Simulation summary

When ordered Rb1.25K0.75S (space group Pm) is calculated with mBEEF, the cell volume V (12 atoms) is 413.4 Å³.

We ran HSE06 on ZnAlPSe (space group R3m) and found that its unit cell volume (hexagonal axes) is 259.9 Å³ and its number of atoms in the cell is 12.

We ran r2SCAN+rVV10 on the Fe-Pd compound FePd4 (space group I4/m) and found that its unit cell volume is 143.3 Å³ and its number of formula units Z is 2.

When the Cd-Pb compound Cd7Pb (space group P4/mmm) is calculated with PBEsol, the unit-cell volume is 179.2 Å³, the number of atoms in the cell is 8 and the volume per atom is 22.40 Å³.

We ran Stillinger-Weber (force field) on ordered Zn0.5Cd0.5S (space group P-4m2) and found that its unit cell volume (4 atoms) is 88.63 Å³.

We ran AM05 on wurtzite InP and found that its unit cell volume (Z = 2) is 103.8 Å³.

When LaLuAl2O6 (space group R32) is calculated with LDA, the unit cell volume (hexagonal axes, Z = 3) is 304.6 Å³.

We ran rev-vdW-DF2 on ordered Sn0.5Si0.5O2 (space group F-43m) and found that its volume of the unit cell (24 atoms) is 544.6 Å³ and its volume per atom is 22.69 Å³.

When AtBr2Cl (space group Cmc21) is calculated with PET-MAD-S 1.6+D3(BJ) (machine-learned potential), the unit-cell volume is 536.8 Å³, the number of formula units Z is 4 and the volume per atom is 33.55 Å³.

We ran r2SCAN on MgCdZn2Se2S2 (space group C2) and found that its unit-cell volume is 372.8 Å³ and its number of atoms in the cell is 16.

When InGa6As4Sb3 (space group Cm) is calculated with PET-OMat-S (machine-learned potential), the cell volume is 760.5 Å³ and the number of atoms in the cell is 28.

We ran r2SCAN on the potassium cobalt hydride K3CoH6 (space group Fm-3m) and found that its unit cell volume is 538.8 Å³, its number of atoms in the cell is 40 and its volume per atom is 13.47 Å³.

We ran r2SCAN on ScNb3O6 (space group P63/mcm) and found that its conventional cell volume (Z = 2) is 237.4 Å³.

We ran PBEsol on the scandium gallium aluminum nitride ScGa2AlN4 (space group Cmmm) and found that its unit-cell volume is 153.6 Å³, its number of formula units Z is 2 and its volume per atom is 9.602 Å³.

When BeInAl2AsSe4 (space group P1) is calculated with r2SCAN+rVV10, the volume of the conventional unit cell (Z = 1) is 212.3 Å³.

When LiVSi2O6 (space group C2/c) is calculated with PBE+U, the unit cell volume is 433.2 Å³, the number of formula units Z is 4 and the volume per atom is 10.83 Å³.

We ran r2SCAN on Ni8Cu (space group I4/mmm) and found that its cell volume (18 atoms) is 190.8 Å³.

We ran r2SCAN on NaMg4As3 (space group R-3m) and found that its cell volume (hexagonal axes, 24 atoms) is 555.6 Å³.

We ran r2SCAN+U on the copper nickel manganese oxide CuNiMnO4 (space group P4122) and found that its cell volume (28 atoms) is 282.5 Å³.

When L12 HfAl3 is calculated with r2SCAN, the cell volume (4 atoms) is 67.00 Å³.

When the Ta-W-Ti compound Ta2W3Ti2 (space group R-3m) is calculated with SCAN+rVV10, the unit-cell volume (hexagonal axes) is 339.2 Å³, the number of atoms in the cell is 21 and the volume per atom is 16.15 Å³.

When ordered Mo0.5W0.5Al3 (space group P4/mmm) is calculated with r2SCAN, the cell volume (8 atoms) is 119.4 Å³.

When MnNi2CdSn (space group P3m1) is calculated with r2SCAN, the unit cell volume (Z = 1) is 81.25 Å³.

We ran r2SCAN on ordered Mg0.4Zn0.6S (space group Imm2) and found that its cell volume is 414.3 Å³ and its number of atoms in the cell is 20.